- Ti2PtAl3 (P3m1, no. 156): DFT-HSE06 unit cell volume 97.47 Å³, number of formula units Z 1, volume per atom 16.24 Å³
- Y3Zr2Si3 (P63/mcm, no. 193): DFT-PBE volume of the conventional unit cell 354.4 Å³, number of atoms in the cell 16
- SnIr2S3 (P21): r²SCAN+rVV10 volume of the unit cell (Z = 2) 203.4 Å³, volume per atom 16.95 Å³
- Li4AgCl5 (Immm, no. 71): DFT-PBE cell volume 367.1 Å³, number of atoms in the cell 20
- SnGe (P-3m1, no. 164): BEEF-vdW unit cell volume 124.2 Å³, number of formula units Z 2
- Na4MoWO8 (F-43m): DFT-PBEsol unit cell volume 755.1 Å³, number of formula units Z 4
- Ni6InSn (P4/mmm, no. 123): revPBE volume of the conventional unit cell 108.0 Å³, number of atoms in the cell 8
- ZrPtPd2 (P4/mmm, no. 123): PET-OMAD-S (machine-learned potential) cell volume V (Z = 1) 62.85 Å³